Task: estimate the GGA-PBEsol result for Ca₂In₈Sn (Cmmm).
Answer: density of states within about 0.4 eV of the Fermi level 0.487 states/eV per atom

Q: What does r2SCAN+rVV10 give for a neutral Ge self-interstitial in SnGe₁₁ (Pmm2) (24 atoms per supercell)?
A: The density of states within about 0.4 eV of the Fermi level is 0.257 states/eV per atom.